crystal; space group; functional; remark; result
TaRuGe; P-6m2; DFT-PBEsol; -; "volume of the unit cell (3 atoms) 45.17 Å³; volume per atom 15.06 Å³"
AlB2N2P; I-4m2; SevenNet-0 (machine-learned potential); doubtful: it relaxed to a cell whose proportions differ from the given one's by over 8%; "volume of the unit cell 108.7 Å³; number of formula units Z 2"
PbBi2ThSi3O12; P213; DFT (r2SCAN); -; "volume of the unit cell 1129 Å³; number of atoms in the cell 76"
Li2In2GeS6; Cc; optB86b-vdW; -; volume of the unit cell (44 atoms) 990.0 Å³
CoNiSn6; R-3; optPBE-vdW; -; "volume of the unit cell (hexagonal axes) 570.5 Å³; number of atoms in the cell 24"
LaCuCdAs2; P3m1; hybrid DFT (HSE06); -; "volume of the unit cell 116.5 Å³; number of atoms in the cell 5"
KY(TeO3)2; Pnma; DFT (r2SCAN); -; volume of the unit cell (40 atoms) 704.4 Å³
Al2In2NAsSb2; Fmm2; DFT (r2SCAN); -; volume of the unit cell (Z = 4) 782.0 Å³